* ordered SnAs0.5P0.5 (R3m, No. 160): r²SCAN+rVV10 theoretical dE_g^dir/d ln V 1.87 eV, bulk modulus −V(∂P/∂V) 17.6 GPa
* ThCdNAs (R-3m), S substituting for N, 1 in 8: r²SCAN+D4 substitution energy E_sub 0.37 eV
* thulium nickel silicide (TmNi2Si2) (I4/mmm, No. 139): r2SCAN rigidity modulus 76.6 GPa, elastic modulus 197 GPa, Poisson's ratio 0.28, calculated density 7.89 g/cm³, bulk modulus −V(∂P/∂V) 152 GPa, universal elastic anisotropy (AU) 0.18
* c-boron nitride, beryllium-vacancy pair (Be_B–Va_B): HSE06 (remark: Be_B–v_B can rearrange into a lower defect) acceptor ionization energy (0/−) 0.98 eV, acceptor level (0/−) below Ec 4.81 eV, double acceptor level (−/2−) above Ev 2.73 eV, double acceptor level (−/2−) below Ec 3.07 eV
* Lu-Ag compound LuAg2 (I4/mmm, No. 139): r2SCAN rigidity modulus 38.3 GPa, elastic modulus 101 GPa, Poisson's ratio 0.32, calculated density 10.8 g/cm³, bulk modulus −V(∂P/∂V) 91.7 GPa, universal elastic anisotropy (AU) 1.4
* Pt-Au-Zn compound PtAu7Zn4 (P-1, No. 2): r2SCAN Fermi-level density of states 0.30 per eV per atom
* potassium cobalt protactinium oxide (K3Co2PaO6) (C2/m, No. 12): r²SCAN+U magnitude of ms(Co) with SOC 2.64 μB, spin contribution to the total magnetic moment with SOC 5.99 μB per formula unit
* AgCaAsO4 (I-4, No. 82): MACE-MPA-0 (machine-learned potential) volume 19.0 A^3/atom
* W-Ag compound W7Ag (C2/m, No. 12): r2SCAN cell parameter a 5.506 Å, length of lattice vector b 8.940 Å, unit cell dimension c 5.512 Å, calculated density 18.06 g/cm³, mean nearest-neighbor separation 2.711 Å, β (conventional cell) 109.0 degrees
* K2ZrO6H6 (R-3, No. 148): r2SCAN average QTAIM charge of K 0.87 e, average QTAIM charge of Zr 2.73 e, average QTAIM charge of O -1.34 e, average QTAIM charge of H 0.60 e
* Y4GeBiTe2 (P2/m, No. 10): r²SCAN+rVV10 elastic modulus c44 55.8 GPa, elastic modulus c55 51.8 GPa, elastic modulus c66 41.7 GPa, elastic modulus c15 -15.9 GPa, elastic modulus c25 17.7 GPa, elastic modulus c35 -0.3 GPa
* FeCaSrGeO6 (I-4m2, No. 119): PBEsol cell parameter a 5.349 Å, unit cell dimension c 7.559 Å, calculated density 5.408 g/cm³, mean nearest-neighbor separation 2.044 Å